Simulation summary

When triclinic Cu3Na5HAs4O16 (P-1, no. 2) is calculated with r²SCAN+U, the cell volume V (Z = 1) is 358.1 Å³ and the volume per atom is 12.35 Å³. When trigonal Ga2Al2N3As (P3m1, no. 156) is calculated with DFT (PBEsol), the unit-cell volume is 106.8 Å³, the number of formula units Z is 1 and the volume per atom is 13.35 Å³. We ran PET-MAD-S 1.6 (machine-learned potential) on rhombohedral Sn2LiNaF6 (R3, no. 146) and found that its conventional cell volume (hexagonal axes) is 461.2 Å³ and its number of formula units Z is 3. We ran r²SCAN+U on Li3FeV(PO4)2F2 (P-1) and found that its cell volume V (17 atoms) is 177.5 Å³ and its volume per atom is 10.44 Å³. We ran LAK on C15 LuRh2 (Fd-3m) and found that its unit cell volume (24 atoms) is 427.0 Å³. We ran DFT (PBEsol) on rhombohedral AlMg (R-3m, no. 166) and found that its unit cell volume (hexagonal axes, Z = 3) is 114.7 Å³. We ran DFT (r2SCAN) on tetragonal Al5GaP6 (P-4m2, no. 115) and found that its cell volume (12 atoms) is 245.4 Å³ and its volume per atom is 20.45 Å³. We ran SG4 on tetragonal SnBa6SiO2 (P4/mmm, no. 123) and found that its cell volume is 304.5 Å³, its number of formula units Z is 1 and its volume per atom is 30.45 Å³. We ran DFT (r2SCAN) on ZrPd6Cu5 (Cmmm) and found that its cell volume V is 335.8 Å³ and its number of atoms in the cell is 24. We ran PET-OMat-S (machine-learned potential) on Cu3In (I4/mmm) and found that its unit-cell volume is 114.1 Å³ and its number of formula units Z is 2. We ran DFT (PBEsol) on tetragonal SnTi2PbO6 (P4/mmm, no. 123) and found that its volume of the conventional unit cell (10 atoms) is 119.5 Å³. We ran DFT (LDA) on Rb2ZnGeTe4 (I-42m) and found that its volume of the conventional unit cell (16 atoms) is 505.1 Å³.